DFT results

PBEsol on HSE06 bands + spin-orbit coupling run on BaCaAs2 [P-6m2] finished: μn (directional avg., T = 300 K) = 161.5 cm2/V·s, basal-plane electron mobility at room temperature = 82.32 cm2/V·s, 300 K electron mobility along the crystallographic c-axis = 319.8 cm2/V·s, directionally averaged hole mobility at room temperature = 43.65 cm2/V·s, basal-plane hole mobility at room temperature = 41.37 cm2/V·s, hole drift mobility μp (∥ c, T = 300 K) = 48.22 cm2/V·s
PBEsol on HSE06 bands + spin-orbit coupling run on MgZnO2 [P3m1], +1.5% uniaxial strain along [0001] finished: μn (directional avg., T = 300 K) = 210.5 cm2/V·s, electron mobility parallel to the applied stress at room temperature = 170.8 cm2/V·s, average μe perpendicular to the stress direction at room temperature = 230.4 cm2/V·s